Computed values

Within DFT (PBEsol), stannite-type Cu2HgGeS4 ((001)-plane biaxial strain: +2.25%, cell clamped out of plane) (remark: without LO-TO splitting) is found to have a maximum zone-center phonon frequency (no LO-TO splitting) of 341 cm-1.
Within r²SCAN, of the electrons alone, at long wavelengths, LaBi3S6 (lanthanum bismuth sulfide) (Pmn21) is found to have a n of 3.246 and an optical anisotropy Δn of 0.342.
zinc-blende ScN(110) surface (F-43m) (film 6.8 angstroms in thickness) was studied in r²SCAN+rVV10, where its E_vac − E_VBM equals 3.79 eV.
Cs4Ni3O7 (cesium nickel oxide) (C2) was studied in r²SCAN+U, where its theoretical energy band gap equals 1.07 eV.
Within DFT (PBEsol), Ruddlesden-Popper Ba2SnO4 (I4/mmm) (at 3 GPa) is found to have a CBM effective mass of 0.39 mₑ.
Within DFT (r2SCAN), NbGa3 (I4/mmm) is found to have a DOS within ~0.2 eV of EF of 0.138 states/eV per atom, a direction-averaged Drude plasma frequency of 2.127 eV, an ωp (basal plane) of 2.054 eV, a ħω_p,c of 2.267 eV, an orientationally averaged ρλ figure of merit of 52.69 10⁻¹⁶ Ω m² and a resistivity–mean free path product in the basal plane of 61.93 10⁻¹⁶ Ω m².
TaCo2IrH (tantalum cobalt iridium hydride) (Pmma) was studied in DFT (r2SCAN), where its atomic volume equals 10.7 Å³/atom.
As measured, BaB2O4 (β, R3c) has a density of 3.849 g/cm³. BaB2O4 (C2/c) was studied in DFT (r2SCAN), where its density equals 3.76 g/cm^3, its energy relative to competing phases equals 13 meV/atom and its crystal binding energy relative to isolated atoms equals 6.56 eV per atom.
SrAgGe (strontium silver germanide) (P63/mmc) was studied in r²SCAN+rVV10, where its magnetic moment equals 0.15 μB per atom.
VZrCSi (P4/mmm) was studied in DFT (PBEsol) (remark: without LO-TO splitting), where its maximum zone-center phonon frequency (no LO-TO splitting) equals 491 cm-1.
Within PBEsol+DMFT at 600 K, paramagnetic, Li2NiAlO4 (lithium nickel aluminum oxide) (P-1) (double counting: following, kelvin: 600) is found to have a DMFT band gap in the paramagnetic phase of 0.0 eV, a DMFT long-time local moment along one axis in the paramagnetic state, maximum over sites of 1.0 Bohr magnetons and a largest DMFT instantaneous on-site magnetic moment (z component) of 1.34 Bohr magnetons.
In the lab, FeAsO4 (monoclinic, P21/c) shows a density of 4.32 g/cm³ (single crystal, specific gravity). FeAsO4 (I-4) was studied in DFT (PBE), where its density equals 2.85 g/cm^3 and its crystal binding energy relative to isolated atoms equals 4.60 eV per atom.
When Mg2Ge (antifluorite, Fm-3m) at ambient pressure is measured, the band gap is 0.54 eV (298 K). cubic Mg2Ge (pressurized to 1.5 GPa) was studied in LDA (VWN) (remark: doubtful: the gap is so narrow that the bands may be crossed or inverted), where its theoretical energy band gap equals 0.11 eV.
B32 NaIn was studied in PET-OMat-S (machine-learned potential), where its B0 equals 22 GPa.
Within DFT (r2SCAN), CoAgAl2 intermetallic (Fm-3m) is found to have a DOS within ~0.2 eV of EF of 0.555 states/eV per atom, an avg. Fermi velocity vF of 5.383 10⁵ m/s, a modulus of rigidity (Hill average) of 48.53 GPa, an E_Hill of 131.3 GPa, a stiffness matrix element C11 of 177.0 GPa and a stiffness matrix element C12 of 135.5 GPa.
Within DFT (r2SCAN), ZrFeNi4 intermetallic (F-43m) is found to have a density of 8.42 g/cm^3, an energy relative to competing phases of 65 meV/atom, a crystal binding energy relative to isolated atoms of 5.09 eV per atom and a DOS at EF of 0.47 per eV per atom.